Computed values

Bi2 La1 Rh1 (C2/c) by r2SCAN+rVV10 → average QTAIM atomic volume of La 24.0 Å3, average QTAIM atomic volume of Rh 21.7 Å3, average QTAIM atomic volume of Bi 30.4 Å3
Ge1 P4 Sr4 (P42/nmc) by r2SCAN+rVV10 → average QTAIM atomic volume of Sr 20.1 Å3, average QTAIM atomic volume of Ge 15.2 Å3, average QTAIM atomic volume of P 37.0 Å3
Ag1 La1 Sn1 (P63/mmc) by r2SCAN → average QTAIM atomic volume of La 24.3 Å3, average QTAIM atomic volume of Ag 24.9 Å3, average QTAIM atomic volume of Sn 32.5 Å3
Co1 Nb4 Ni1 (I422) by r2SCAN → average QTAIM atomic volume of Nb 16.0 Å3, average QTAIM atomic volume of Co 14.4 Å3, average QTAIM atomic volume of Ni 14.3 Å3
N1 Pt1 Ta3 (P21/m) by r2SCAN → average QTAIM atomic volume of Ta 14.3 Å3, average QTAIM atomic volume of Pt 20.2 Å3, average QTAIM atomic volume of N 9.7 Å3
Pd5AgBi (P4/mmm) by r2SCAN → average QTAIM atomic volume of Pd 17.3 Å3, average QTAIM atomic volume of Ag 15.2 Å3, average QTAIM atomic volume of Bi 21.4 Å3
TaNbMo2B4 (Amm2) by r2SCAN → average QTAIM atomic volume of Ta 12.2 Å3, average QTAIM atomic volume of Nb 11.9 Å3, average QTAIM atomic volume of Mo 13.4 Å3, average QTAIM atomic volume of B 8.8 Å3
Ag3 Ga4 (P-1) by r2SCAN → average QTAIM atomic volume of Ag 18.4 Å3, average QTAIM atomic volume of Ga 16.8 Å3
Pb3 Sn1 Zr5 (P63/mcm) by r2SCAN → average QTAIM atomic volume of Zr 17.8 Å3, average QTAIM atomic volume of Pb 30.8 Å3, average QTAIM atomic volume of Sn 26.0 Å3
Sc4SnGe2 (I-42d) by r2SCAN → average QTAIM atomic volume of Sc 12.4 Å3, average QTAIM atomic volume of Sn 36.1 Å3, average QTAIM atomic volume of Ge 32.0 Å3
Ac2 Np1 S6 Tl2 (C2/m) by r2SCAN+rVV10 → average QTAIM atomic volume of Tl 32.9 Å3, average QTAIM atomic volume of Ac 25.2 Å3, average QTAIM atomic volume of Np 19.4 Å3, average QTAIM atomic volume of S 33.5 Å3
Ni1 Ru1 Ta6 (Pm-3) by r2SCAN → average QTAIM atomic volume of Ta 16.0 Å3, average QTAIM atomic volume of Ni 16.1 Å3, average QTAIM atomic volume of Ru 20.6 Å3